DFT results

CNTi₂ (P4/mmm, no. 123) | r²SCAN | net moment per formula unit: 0.00 μB
Ti(PO4)Cl (P4/nmm) | r²SCAN+rVV10 | magnetic moment: 0.00 μB per formula unit
AlN₃Zr₄ (P6₃/mmc, no. 194) | GGA-PBEsol | total magnetic moment: 0.00 μB/formula unit
Ba₄Nb₄O₁₁ (P4/mmm, no. 123) | r²SCAN | net moment per formula unit: 0.00 μB
RbIBr2 (Pa-3) | r²SCAN+rVV10 | total spin moment: 0.00 μB/formula unit
NiFe2SbO6 (P1) | r²SCAN+U | total magnetic moment: 7.0 μB/formula unit
Co3Zn (P4/mmm) | GGA-PBEsol | net moment: 4.32 μB/formula unit
B₃Ba₄O₁₀Tb (Cm, no. 8) | r²SCAN (remark: 4f moments left out) | net magnetic moment per f.u.: 0.00 Bohr magnetons
Cl₅KV (Imm2, no. 44) | r²SCAN+U+rVV10 | total spin moment: 1.00 μB per formula unit
MgP₂Zn₂ (R3m, no. 160) | r²SCAN | magnetic moment per formula unit: 0.00 μB
Cu₁₄Pt₃Y₂ (R32, no. 155) | r²SCAN | net magnetic moment: 0.00 μB/formula unit
ClOY (Pmmn, no. 59) | r²SCAN | magnetic moment per formula unit: 0.00 μB
SnV₃ (Cmcm, no. 63) | r²SCAN | total spin moment: 0.54 μB per formula unit
O₄PbSn (P3₁21, no. 152) | r²SCAN | net magnetic moment: 0.00 μB/formula unit
Bi₆Cd₃Cl₈Te₂ (C2/m, no. 12) | r²SCAN+rVV10 | total magnetic moment: 0.00 μB per formula unit
Ba₄HNb₉O₁₆ (P4/nmm, no. 129) | r²SCAN | total spin moment: 0.00 μB per formula unit
Ca3Cu2O5 (Immm) | r²SCAN+U | total spin moment: 0.00 μB/formula unit
GeMgO₃ ilmenite | r²SCAN+U | net magnetic moment per f.u.: 0.00 Bohr magnetons
CoF₇Sn (C222₁, no. 20) | r²SCAN+U+rVV10 | net moment per formula unit: 0.00 μB
AuCs₂O₄Pd (Amm2, no. 38) | r²SCAN (remark: the magnetic order is undecided) | total spin moment per formula unit: 1.00 μB
Ti7MnC8 (Fm-3m) | r²SCAN | total magnetic moment per formula unit: 2.76 μB
DyO₄Ta (C2/c, no. 15) | HSE (remark: 4f moments left out) | total spin moment: 0.00 μB/formula unit
HfGeO4 (I41/amd) | r²SCAN | total magnetic moment: 0.00 μB/formula unit
S₃TeW₂ (P6₃/mmc, no. 194) | r²SCAN+rVV10 | net magnetic moment: 0.00 μB/formula unit